DFT results

When C17H17BrO5 (space group P2_1, no. 4) is calculated with r2SCAN+rVV10, the unit cell volume is 748.8 Å³ and the number of atoms in the cell is 80.
When CrMnMoO6 (space group P312, no. 149) is calculated with DFT (PBEsol) (remark: not the ground state; doubtful), the unit cell volume is 86.59 Å³ and the number of atoms in the cell is 9.
We ran AM05 on rock-salt magnesium selenide (space group Fm-3m, no. 225) and found that its volume of the conventional unit cell is 162.9 Å³, its number of formula units Z is 4 and its volume per atom is 20.36 Å³.
When ThCr2Si2-type As2BaNi2 is calculated with r2SCAN meta-GGA, the unit cell volume is 200.7 Å³, the number of atoms in the cell is 10 and the volume per atom is 20.07 Å³.
When Nb3Pt4Si4W (space group Pm, no. 6) is calculated with r2SCAN meta-GGA, the unit cell volume (12 atoms) is 180.7 Å³.
When KAgSO4 (space group P31c) is calculated with r2SCAN meta-GGA, the unit cell volume is 226.4 Å³ and the number of formula units Z is 2.
We ran PET-OMat-S (machine-learned potential) on NdO3Y (space group P3m1, no. 156) and found that its volume of the conventional unit cell is 73.70 Å³ and its number of formula units Z is 1.
When CoPd5GeSi2 (space group Amm2) is calculated with HSE06 hybrid DFT, the volume of the conventional unit cell (Z = 2) is 248.5 Å³.